DFT results

With r2SCAN+rVV10, we obtain for CuAlGeTe4 (I-4) (at 600 K) a lattice contribution to the thermal conductivity of 2.5 W/m-K, an isotopically pure lattice thermal conductivity of 2.6 W/m-K, a lattice thermal conductivity including grain-boundary scattering (100 nm grains) of 1.7 W/m-K, a thermal diffusivity of the lattice of 1.8 mm²/s, a heat capacity at constant volume (C_v) of 1.40 MJ/(m³ K) and an anharmonic phonon linewidth as a percentage of phonon frequency (weighted by heat capacity) of 4.5.
Calculations on La3NS3 (Pnma, No. 62) (at 600 K) with DFT (r2SCAN) yield a κ_lat (a axis) of 0.76 W/m-K, a lattice thermal conductivity along the b axis of 1.8 W/m-K and a lattice thermal conductivity along [001] of 0.80 W/m-K.
With DFT (r2SCAN), we obtain for YAgO2 (P63/mmc, No. 194) (at 300 K) a κ_lat (a axis) of 15 W/m-K, a lattice thermal conductivity along the b axis of 15 W/m-K and a lattice thermal conductivity along [001] of 27 W/m-K.
With DFT (r2SCAN), we obtain for KTe3O6F (R-3, No. 148) (at 300 K) a κ_lat (a axis) of 1.4 W/m-K, a lattice thermal conductivity along the b axis of 1.4 W/m-K and a lattice thermal conductivity along [001] of 0.50 W/m-K.
With DFT (r2SCAN), we obtain for DyTaO4 (P2/c, No. 13) (at 300 K) a lattice contribution to the thermal conductivity of 7.1 W/m-K, an isotopically pure lattice thermal conductivity of 7.1 W/m-K, a lattice thermal conductivity including grain-boundary scattering (100 nm grains) of 4.8 W/m-K, a thermal diffusivity of the lattice of 2.8 mm²/s, a heat capacity at constant volume (C_v) of 2.58 MJ/(m³ K) and an anharmonic phonon linewidth as a percentage of phonon frequency (weighted by heat capacity) of 1.9.
Calculations on BiO2 (C2/c, No. 15) (at 300 K) with DFT (r2SCAN) yield a lattice contribution to the thermal conductivity of 4.7 W/m-K, an isotopically pure lattice thermal conductivity of 4.7 W/m-K, a lattice thermal conductivity including grain-boundary scattering (100 nm grains) of 3.3 W/m-K, a thermal diffusivity of the lattice of 2.0 mm²/s, a heat capacity at constant volume (C_v) of 2.37 MJ/(m³ K) and an anharmonic phonon linewidth as a percentage of phonon frequency (weighted by heat capacity) of 2.2.
With r2SCAN+U, we obtain for Ba3MnSb2O9 (P-3m1, No. 164) (at 300 K) a lattice contribution to the thermal conductivity of 4.4 W/m-K, an isotopically pure lattice thermal conductivity of 4.4 W/m-K, a lattice thermal conductivity including grain-boundary scattering (100 nm grains) of 3.2 W/m-K, a thermal diffusivity of the lattice of 1.8 mm²/s, a heat capacity at constant volume (C_v) of 2.46 MJ/(m³ K) and an anharmonic phonon linewidth as a percentage of phonon frequency (weighted by heat capacity) of 2.3.
Calculations on Na2NiO2 (Cmc21) (at 300 K) with r2SCAN+U yield a lattice contribution to the thermal conductivity of 10 W/m-K, an isotopically pure lattice thermal conductivity of 10 W/m-K, a lattice thermal conductivity including grain-boundary scattering (100 nm grains) of 8.1 W/m-K, a thermal diffusivity of the lattice of 3.4 mm²/s, a heat capacity at constant volume (C_v) of 2.90 MJ/(m³ K) and an anharmonic phonon linewidth as a percentage of phonon frequency (weighted by heat capacity) of 1.9.
With DFT (r2SCAN), we obtain for YAgCr2O8 (I-4, No. 82) (at 300 K) a lattice contribution to the thermal conductivity of 2.2 W/m-K, an isotopically pure lattice thermal conductivity of 2.2 W/m-K, a lattice thermal conductivity including grain-boundary scattering (100 nm grains) of 1.9 W/m-K, a thermal diffusivity of the lattice of 0.85 mm²/s, a heat capacity at constant volume (C_v) of 2.57 MJ/(m³ K) and an anharmonic phonon linewidth as a percentage of phonon frequency (weighted by heat capacity) of 2.8.
Calculations on Li2CoSiO4 (Pna21, No. 33) (at 600 K) with r2SCAN+U yield a lattice contribution to the thermal conductivity of 5.1 W/m-K, an isotopically pure lattice thermal conductivity of 5.2 W/m-K, a lattice thermal conductivity including grain-boundary scattering (100 nm grains) of 3.7 W/m-K, a thermal diffusivity of the lattice of 1.4 mm²/s, a heat capacity at constant volume (C_v) of 3.60 MJ/(m³ K) and an anharmonic phonon linewidth as a percentage of phonon frequency (weighted by heat capacity) of 3.3.
With r2SCAN+rVV10, we obtain for CrV2S6 (P2/c, No. 13) (at 600 K) a κ_lat (a axis) of 1.8 W/m-K, a lattice thermal conductivity along the b axis of 3.5 W/m-K and a lattice thermal conductivity along [001] of 2.0 W/m-K.
Calculations on EuBi2O4I (P4/mmm, No. 123) (at 300 K) with DFT (r2SCAN) yield a κ_lat (a axis) of 9.0 W/m-K, a lattice thermal conductivity along the b axis of 9.0 W/m-K and a lattice thermal conductivity along [001] of 1.4 W/m-K.
With DFT (r2SCAN), we obtain for Gd2W3O12 (C2/c, No. 15) (at 300 K) a κ_lat (a axis) of 2.0 W/m-K, a lattice thermal conductivity along the b axis of 1.9 W/m-K and a lattice thermal conductivity along [001] of 1.8 W/m-K.
Calculations on CaMgP2O7 (P-1, No. 2) (at 300 K) with DFT (r2SCAN) yield a κ_lat (a axis) of 2.2 W/m-K, a lattice thermal conductivity along the b axis of 2.4 W/m-K and a lattice thermal conductivity along [001] of 1.9 W/m-K.
Calculations on SbSe2 (C2/m) (at 300 K) with r2SCAN+rVV10 yield a κ_lat (a axis) of 0.89 W/m-K, a lattice thermal conductivity along the b axis of 2.9 W/m-K and a lattice thermal conductivity along [001] of 1.1 W/m-K.
With r2SCAN+rVV10, we obtain for Ba2Zn2Sb2O (P63/mmc, No. 194) (at 600 K) a κ_lat (a axis) of 1.8 W/m-K, a lattice thermal conductivity along the b axis of 1.8 W/m-K and a lattice thermal conductivity along [001] of 1.4 W/m-K.
Calculations on MgTi2O5 (C2/c, No. 15) (at 300 K) with DFT (r2SCAN) yield a κ_lat (a axis) of 7.1 W/m-K, a lattice thermal conductivity along the b axis of 6.7 W/m-K and a lattice thermal conductivity along [001] of 8.3 W/m-K.
Calculations on Cu6GeMoS8 (P63mc, No. 186) (at 300 K) with DFT (r2SCAN) yield a κ_lat (a axis) of 6.5 W/m-K, a lattice thermal conductivity along the b axis of 6.5 W/m-K and a lattice thermal conductivity along [001] of 5.6 W/m-K.
With DFT (r2SCAN), we obtain for ZnAlCrS4 (Imma, No. 74) (at 600 K) a κ_lat (a axis) of 7.0 W/m-K, a lattice thermal conductivity along the b axis of 7.9 W/m-K and a lattice thermal conductivity along [001] of 7.3 W/m-K.
With DFT (r2SCAN), we obtain for K4PbO4 (P-1, No. 2) (at 300 K) a lattice contribution to the thermal conductivity of 1.2 W/m-K, an isotopically pure lattice thermal conductivity of 1.2 W/m-K, a lattice thermal conductivity including grain-boundary scattering (100 nm grains) of 1.0 W/m-K, a thermal diffusivity of the lattice of 0.67 mm²/s, a heat capacity at constant volume (C_v) of 1.78 MJ/(m³ K) and an anharmonic phonon linewidth as a percentage of phonon frequency (weighted by heat capacity) of 6.0.
With DFT (r2SCAN), we obtain for WRu3 (P-6m2, No. 187) (at 600 K) (remark: metallic, and in good metals electrons carry most of the heat; by r2SCAN, their part is 40 W/(m K) at 300 K; the lattice part leaves out scattering by electrons, so may be too high) a lattice contribution to the thermal conductivity of 8.9 W/m-K, an isotopically pure lattice thermal conductivity of 9.7 W/m-K, a lattice thermal conductivity including grain-boundary scattering (100 nm grains) of 7.5 W/m-K, a thermal diffusivity of the lattice of 3.1 mm²/s, a heat capacity at constant volume (C_v) of 2.89 MJ/(m³ K) and an anharmonic phonon linewidth as a percentage of phonon frequency (weighted by heat capacity) of 0.93.
Calculations on Mn2P2S7 (C2, No. 5) (at 600 K) with DFT (r2SCAN) yield a lattice contribution to the thermal conductivity of 1.1 W/m-K, an isotopically pure lattice thermal conductivity of 1.1 W/m-K, a lattice thermal conductivity including grain-boundary scattering (100 nm grains) of 0.91 W/m-K, a thermal diffusivity of the lattice of 0.63 mm²/s, a heat capacity at constant volume (C_v) of 1.74 MJ/(m³ K) and an anharmonic phonon linewidth as a percentage of phonon frequency (weighted by heat capacity) of 5.2.
With DFT (r2SCAN), we obtain for SrAlSiH (P3m1, No. 156) (at 300 K) a lattice contribution to the thermal conductivity of 9.7 W/m-K, an isotopically pure lattice thermal conductivity of 9.9 W/m-K, a lattice thermal conductivity including grain-boundary scattering (100 nm grains) of 6.1 W/m-K, a thermal diffusivity of the lattice of 6.2 mm²/s, a heat capacity at constant volume (C_v) of 1.57 MJ/(m³ K) and an anharmonic phonon linewidth as a percentage of phonon frequency (weighted by heat capacity) of 0.83.
With r2SCAN+rVV10, we obtain for ZnMnTe2 (R3m) (at 300 K) a lattice contribution to the thermal conductivity of 9.1 W/m-K, an isotopically pure lattice thermal conductivity of 9.2 W/m-K, a lattice thermal conductivity including grain-boundary scattering (100 nm grains) of 3.9 W/m-K, a thermal diffusivity of the lattice of 6.7 mm²/s, a heat capacity at constant volume (C_v) of 1.35 MJ/(m³ K) and an anharmonic phonon linewidth as a percentage of phonon frequency (weighted by heat capacity) of 1.2.
With DFT (r2SCAN), we obtain for Ca2Ga2O5 (Ima2, No. 46) (at 300 K) a κ_lat (a axis) of 3.8 W/m-K, a lattice thermal conductivity along the b axis of 3.7 W/m-K and a lattice thermal conductivity along [001] of 3.8 W/m-K.
Calculations on BiSeI (Pnma, No. 62) (at 300 K) with r2SCAN+rVV10 yield a lattice contribution to the thermal conductivity of 1.0 W/m-K, an isotopically pure lattice thermal conductivity of 1.0 W/m-K, a lattice thermal conductivity including grain-boundary scattering (100 nm grains) of 0.82 W/m-K, a thermal diffusivity of the lattice of 0.81 mm²/s, a heat capacity at constant volume (C_v) of 1.23 MJ/(m³ K) and an anharmonic phonon linewidth as a percentage of phonon frequency (weighted by heat capacity) of 2.4.
Calculations on Mn2ZrGe4O12 (P4/nbm) (at 300 K) with r2SCAN+U yield a κ_lat (a axis) of 3.8 W/m-K, a lattice thermal conductivity along the b axis of 3.8 W/m-K and a lattice thermal conductivity along [001] of 4.5 W/m-K.
Calculations on AuIn5Te8 (C2, No. 5) (at 300 K) with r2SCAN+rVV10 yield a lattice contribution to the thermal conductivity of 0.90 W/m-K, an isotopically pure lattice thermal conductivity of 0.90 W/m-K, a lattice thermal conductivity including grain-boundary scattering (100 nm grains) of 0.63 W/m-K, a thermal diffusivity of the lattice of 0.78 mm²/s, a heat capacity at constant volume (C_v) of 1.16 MJ/(m³ K) and an anharmonic phonon linewidth as a percentage of phonon frequency (weighted by heat capacity) of 2.3.
With DFT (r2SCAN), we obtain for V4Co5As5 (I-4, No. 82) (at 300 K) a κ_lat (a axis) of 18 W/m-K, a lattice thermal conductivity along the b axis of 18 W/m-K and a lattice thermal conductivity along [001] of 19 W/m-K.
With DFT (r2SCAN), we obtain for Ba5Ru2O9Cl2 (P63/mmc) (at 300 K) a lattice contribution to the thermal conductivity of 1.1 W/m-K, an isotopically pure lattice thermal conductivity of 1.1 W/m-K, a lattice thermal conductivity including grain-boundary scattering (100 nm grains) of 0.98 W/m-K, a thermal diffusivity of the lattice of 0.64 mm²/s, a heat capacity at constant volume (C_v) of 1.72 MJ/(m³ K) and an anharmonic phonon linewidth as a percentage of phonon frequency (weighted by heat capacity) of 3.7.
Calculations on Sc2IrO6 (P42/mnm, No. 136) (at 600 K) with DFT (r2SCAN) yield a κ_lat (a axis) of 6.1 W/m-K, a lattice thermal conductivity along the b axis of 6.1 W/m-K and a lattice thermal conductivity along [001] of 6.5 W/m-K.
With DFT (r2SCAN), we obtain for MgZnO2 (I-42d, No. 122) (at 300 K) a κ_lat (a axis) of 29 W/m-K, a lattice thermal conductivity along the b axis of 29 W/m-K and a lattice thermal conductivity along [001] of 31 W/m-K.